PET-OMAD-S (machine-learned potential) predicts that monoclinic HfSn$_3$S$_8$ (space group P2) has a G$_{VRH}$ of 26.34 GPa, a modulus of elasticity (Hill average) of 70.68 GPa, a largest normal-mode wavenumber at the simulation cell's Brillouin-zone center of 350.9 1/cm, an excess enthalpy over a mechanical mixture of Pbcn SnS$_2$ and Pbcn HfS$_2$ of 5.523 meV per atom, a ν$_H$ of 0.342 and an isotropic aggregate V$_P$ of 4.677 km/s.

PET-OMAD-S (machine-learned potential) gives tetragonal YTiPt$_2$ (space group P4/mmm) a G$_{VRH}$ of 38.95 GPa, a modulus of elasticity (Hill average) of 107.2 GPa, an elastic modulus C$_{11}$ of 170.2 GPa, an elastic modulus C$_{12}$ of 118.3 GPa, an elastic modulus C$_{13}$ of 120.1 GPa and an elastic modulus C$_{33}$ of 266.6 GPa.

GGA-PBEsol predicts that cubic Ba$_2$YAuO$_6$ (space group Fm$\bar{3}$m) has a G$_{VRH}$ of 78.25 GPa, a modulus of elasticity (Hill average) of 198.5 GPa, an elastic modulus C$_{11}$ of 294.2 GPa, an elastic modulus C$_{12}$ of 67.23 GPa and an elastic modulus C$_{44}$ of 60.77 GPa.

GGA-PBEsol gives tetragonal Zn$_4$Bi$_2$IBr (space group I$\bar{4}$) a G$_{VRH}$ of 11.21 GPa, a modulus of elasticity (Hill average) of 29.93 GPa, an elastic modulus C$_{11}$ of 37.60 GPa, an elastic modulus C$_{12}$ of 27.93 GPa, an elastic modulus C$_{13}$ of 24.24 GPa and an elastic modulus C$_{33}$ of 44.26 GPa.

PET-OMAD-S (machine-learned potential) gives monoclinic TaNbAsBi (space group Pc) a G$_{VRH}$ of 55.69 GPa, a modulus of elasticity (Hill average) of 147.8 GPa, a ν$_H$ of 0.327, an isotropic aggregate V$_P$ of 4.301 km/s, a transverse sound velocity v$_t$ of the polycrystalline aggregate of 2.183 km/s and a θ$_D$ from the mean sound velocity of 269.2 K.

PET-OMat-S (machine-learned potential) gives monoclinic Mn$_2$TiSe$_4$ (space group Cm) a G$_{VRH}$ of 28.13 GPa, a modulus of elasticity (Hill average) of 67.10 GPa, a ν$_H$ of 0.193, an isotropic aggregate V$_P$ of 3.629 km/s, a transverse sound velocity v$_t$ of the polycrystalline aggregate of 2.239 km/s and a θ$_D$ from the mean sound velocity of 270.8 K.

PET-OMat-S (machine-learned potential) predicts that tetragonal Cs$_2$VCl$_5$Br (space group I4mm) has a G$_{VRH}$ of 3.38 GPa, a modulus of elasticity (Hill average) of 8.95 GPa, an elastic modulus C$_{11}$ of 16.01 GPa, an elastic modulus C$_{12}$ of 4.68 GPa, an elastic modulus C$_{13}$ of 6.27 GPa and an elastic modulus C$_{33}$ of 10.59 GPa.

MACE-MPA-0 (machine-learned potential) gives tetragonal Ti$_2$Pt$_2$Ni$_2$InAl (space group P$\bar{4}$m2) a G$_{VRH}$ of 45.66 GPa, a modulus of elasticity (Hill average) of 125.3 GPa, an elastic modulus C$_{11}$ of 229.4 GPa, an elastic modulus C$_{12}$ of 97.14 GPa, an elastic modulus C$_{13}$ of 153.1 GPa and an elastic modulus C$_{33}$ of 210.7 GPa.

PET-OMat-S (machine-learned potential) gives tetragonal Ni$_2$TaAl (space group P4/mmm) a G$_{VRH}$ of 75.82 GPa, a modulus of elasticity (Hill average) of 199.5 GPa, an elastic modulus C$_{11}$ of 247.0 GPa, an elastic modulus C$_{12}$ of 154.3 GPa, an elastic modulus C$_{13}$ of 144.7 GPa and an elastic modulus C$_{33}$ of 240.8 GPa.

PET-MAD-S 1.6 (machine-learned potential) gives rhombohedral CsLuO$_2$ (space group R$\bar{3}$m) a G$_{VRH}$ of 53.34 GPa, a modulus of elasticity (Hill average) of 132.4 GPa, an elastic modulus C$_{11}$ of 195.1 GPa, an elastic modulus C$_{12}$ of 52.55 GPa, an elastic modulus C$_{13}$ of 26.36 GPa and an elastic modulus C$_{33}$ of 170.3 GPa.

SevenNet-0 (machine-learned potential) predicts that orthorhombic Pd$_6$NiAl$_2$ (space group Fmmm) (remark: doubtful: it relaxed to a cell whose proportions differ from the given one's by over 8%) has a G$_{VRH}$ of 28.68 GPa, a modulus of elasticity (Hill average) of 81.02 GPa, a ν$_H$ of 0.412, an isotropic aggregate V$_P$ of 4.479 km/s, a transverse sound velocity v$_t$ of the polycrystalline aggregate of 1.728 km/s and a θ$_D$ from the mean sound velocity of 239.6 K.

PET-OMat-S (machine-learned potential) gives orthorhombic LiMg$_2$Ir$_3$Ni$_3$Ga$_3$ (space group Imm2) a G$_{VRH}$ of 57.11 GPa, a modulus of elasticity (Hill average) of 152.2 GPa, a largest normal-mode wavenumber at the simulation cell's Brillouin-zone center of 451.4 1/cm, an excess enthalpy over a mechanical mixture of F$\bar{4}$3m MgIrNiGa and F$\bar{4}$3m LiIrNiGa of -2.996 meV per atom, a ν$_H$ of 0.333 and an isotropic aggregate V$_P$ of 4.646 km/s.

SevenNet-l3i5 (machine-learned potential) gives orthorhombic Nb$_3$Ti$_4$Ge$_4$ (space group Immm) a G$_{VRH}$ of 37.51 GPa, a modulus of elasticity (Hill average) of 103.5 GPa, a ν$_H$ of 0.379, an isotropic aggregate V$_P$ of 5.349 km/s, a transverse sound velocity v$_t$ of the polycrystalline aggregate of 2.361 km/s and a θ$_D$ from the mean sound velocity of 308.2 K.

GGA-PBEsol gives rhombohedral MgCd$_2$Zn$_2$O$_5$ (space group R3m) a G$_{VRH}$ of 28.14 GPa, a modulus of elasticity (Hill average) of 78.19 GPa, an elastic modulus C$_{11}$ of 160.5 GPa, an elastic modulus C$_{12}$ of 89.13 GPa and an elastic modulus C$_{13}$ of 88.58 GPa.

EAM (force field) predicts that rhombohedral Ta$_2$W$_5$ (space group R$\bar{3}$m) has a G$_{VRH}$ of 126.5 GPa, a modulus of elasticity (Hill average) of 328.1 GPa, an elastic modulus C$_{11}$ of 446.9 GPa, an elastic modulus C$_{12}$ of 188.4 GPa, an elastic modulus C$_{13}$ of 177.7 GPa and an elastic modulus C$_{33}$ of 443.8 GPa.

PET-OMAD-S (machine-learned potential) predicts that VZnAlGa (space group I-4m2) (1 + 1 superlattice) has a G$_{VRH}$ of 79.26 GPa, a modulus of elasticity (Hill average) of 196.7 GPa, an elastic modulus C$_{11}$ of 209.7 GPa, an elastic modulus C$_{12}$ of 110.3 GPa, an elastic modulus C$_{13}$ of 71.27 GPa and an elastic modulus C$_{33}$ of 215.4 GPa.

GGA-PBEsol predicts that tetragonal Rb$_2$TiBr$_2$Cl$_4$ (space group I4/mmm) has a G$_{VRH}$ of 6.86 GPa, a modulus of elasticity (Hill average) of 17.48 GPa, a largest normal-mode wavenumber at the simulation cell's Brillouin-zone center of 332.4 1/cm, an excess enthalpy over a mechanical mixture of Fm$\bar{3}$m Rb$_2$TiBr$_6$ and Fm$\bar{3}$m Rb$_2$TiCl$_6$ of 2.460 meV per atom, a ν$_H$ of 0.275 and an isotropic aggregate V$_P$ of 2.562 km/s.

rVV10 predicts that monoclinic Bi$_2$Sb$_2$S$_3$Te$_3$ (space group P2/m) has a G$_{VRH}$ of 17.92 GPa, a modulus of elasticity (Hill average) of 45.59 GPa and a ν$_H$ of 0.272.

PET-OMAD-S+D3(BJ) (machine-learned potential) gives monoclinic Rb$_4$HCl$_2$Br (space group P2/m) a G$_{VRH}$ of 8.32 GPa, a modulus of elasticity (Hill average) of 21.39 GPa, a ν$_H$ of 0.285, an isotropic aggregate V$_P$ of 2.981 km/s, a transverse sound velocity v$_t$ of the polycrystalline aggregate of 1.634 km/s and a θ$_D$ from the mean sound velocity of 169.3 K.

MACE-MPA-0 (machine-learned potential) gives orthorhombic PtBiTe (space group Pmn2$_1$) a G$_{VRH}$ of 25.76 GPa, a modulus of elasticity (Hill average) of 69.97 GPa, a ν$_H$ of 0.358, an isotropic aggregate V$_P$ of 3.263 km/s, a transverse sound velocity v$_t$ of the polycrystalline aggregate of 1.535 km/s and a θ$_D$ from the mean sound velocity of 171.6 K.

r2SCAN meta-GGA predicts that rhombohedral InGaMgO$_4$ (space group R3m) has a G$_{VRH}$ of 66.96 GPa, a modulus of elasticity (Hill average) of 177.4 GPa, an elastic modulus C$_{11}$ of 258.5 GPa, an elastic modulus C$_{12}$ of 140.6 GPa and an elastic modulus C$_{13}$ of 117.5 GPa.

PET-OMat-S (machine-learned potential) gives tetragonal CoAu$_7$ (space group I4/mmm) (remark: not the ground state) a G$_{VRH}$ of 16.17 GPa, a modulus of elasticity (Hill average) of 46.64 GPa, an elastic modulus C$_{11}$ of 146.3 GPa, an elastic modulus C$_{12}$ of 128.2 GPa, an elastic modulus C$_{13}$ of 128.0 GPa and an elastic modulus C$_{33}$ of 144.6 GPa.

PET-OMat-S+D3(BJ) (machine-learned potential) predicts that tetragonal CuTlI$_4$ (space group I$\bar{4}$) has a G$_{VRH}$ of 7.84 GPa, a modulus of elasticity (Hill average) of 19.86 GPa, an elastic modulus C$_{11}$ of 20.15 GPa, an elastic modulus C$_{12}$ of 10.76 GPa, an elastic modulus C$_{13}$ of 11.45 GPa and an elastic modulus C$_{33}$ of 20.36 GPa.

GGA-PBEsol gives monoclinic BiAlO$_3$ (space group P2$_1$/m) a G$_{VRH}$ of 43.58 GPa, a modulus of elasticity (Hill average) of 109.0 GPa, a ν$_H$ of 0.250, an isotropic aggregate V$_P$ of 4.250 km/s and a transverse sound velocity v$_t$ of the polycrystalline aggregate of 2.453 km/s.

MACE-MPA-0+D3(BJ) (machine-learned potential) gives KLi2Bi (space group Pmmn) a G$_{VRH}$ of 12.24 GPa, a modulus of elasticity (Hill average) of 30.34 GPa, a largest normal-mode wavenumber at the simulation cell's Brillouin-zone center of 393.9 1/cm, a ν$_H$ of 0.239, an isotropic aggregate V$_P$ of 2.997 km/s and a transverse sound velocity v$_t$ of the polycrystalline aggregate of 1.755 km/s.

SevenNet-l3i5 (machine-learned potential) predicts that tetragonal Fe$_8$B$_3$C (space group P422) has a G$_{VRH}$ of 101.5 GPa, a modulus of elasticity (Hill average) of 267.9 GPa, an elastic modulus C$_{11}$ of 413.9 GPa, an elastic modulus C$_{12}$ of 200.4 GPa, an elastic modulus C$_{13}$ of 170.9 GPa and an elastic modulus C$_{33}$ of 341.1 GPa.

PET-OMat-S (machine-learned potential) predicts that tetragonal Fe$_2$SiGe (space group P4/mmm) has a G$_{VRH}$ of 91.10 GPa, a modulus of elasticity (Hill average) of 238.9 GPa, an elastic modulus C$_{11}$ of 326.7 GPa, an elastic modulus C$_{12}$ of 174.6 GPa, an elastic modulus C$_{13}$ of 130.8 GPa and an elastic modulus C$_{33}$ of 373.6 GPa.

PET-OMat-S (machine-learned potential) gives tetragonal TiTa$_3$Nb$_4$ (space group P4/mmm) a G$_{VRH}$ of 16.54 GPa, a modulus of elasticity (Hill average) of 48.00 GPa, an elastic modulus C$_{11}$ of 185.6 GPa, an elastic modulus C$_{12}$ of 162.6 GPa, an elastic modulus C$_{13}$ of 143.3 GPa and an elastic modulus C$_{33}$ of 204.4 GPa.

GGA-PBEsol gives triclinic RbGaGeBrCl$_5$ (space group P1) a G$_{VRH}$ of 5.40 GPa, a modulus of elasticity (Hill average) of 14.42 GPa, a largest normal-mode wavenumber at the simulation cell's Brillouin-zone center of 284.2 1/cm, a ν$_H$ of 0.335, an isotropic aggregate V$_P$ of 2.717 km/s and a transverse sound velocity v$_t$ of the polycrystalline aggregate of 1.353 km/s.

MACE-MPA-0 (machine-learned potential) predicts that monoclinic Ca$_2$La$_2$O$_2$S$_3$ (space group C2/m) has a G$_{VRH}$ of 25.85 GPa, a modulus of elasticity (Hill average) of 67.43 GPa, a ν$_H$ of 0.304, an isotropic aggregate V$_P$ of 4.897 km/s, a transverse sound velocity v$_t$ of the polycrystalline aggregate of 2.599 km/s and a θ$_D$ from the mean sound velocity of 302.2 K.

PET-OMat-S (machine-learned potential) predicts that SrCoInO6 (space group P-31c) has a G$_{VRH}$ of 30.25 GPa, a modulus of elasticity (Hill average) of 79.86 GPa, an elastic modulus C$_{11}$ of 134.0 GPa, an elastic modulus C$_{12}$ of 77.67 GPa, an elastic modulus C$_{13}$ of 46.58 GPa and an elastic modulus C$_{33}$ of 86.83 GPa.

PET-OMAD-S (machine-learned potential) gives Zr4RhAg (space group Cmmm) a G$_{VRH}$ of 44.08 GPa, a modulus of elasticity (Hill average) of 118.1 GPa, a largest normal-mode wavenumber at the simulation cell's Brillouin-zone center of 222.0 1/cm, a ν$_H$ of 0.340, an isotropic aggregate V$_P$ of 4.716 km/s and a transverse sound velocity v$_t$ of the polycrystalline aggregate of 2.323 km/s.